First-principles data

At the r2SCAN + spin-orbit coupling level, electrons in Ge2SiS4 (space group P21/c) shows a Seebeck coefficient α for a doping density of 1e+18/cm³ at 300 K of -625 μV/K, a Seebeck coefficient α for a doping density of 1e+19/cm³ at 300 K of -428 μV/K, a Seebeck coefficient α for a doping density of 1e+20/cm³ at 300 K of -236 μV/K and a Seebeck coefficient α for a doping density of 1e+21/cm³ at 300 K of -77 μV/K.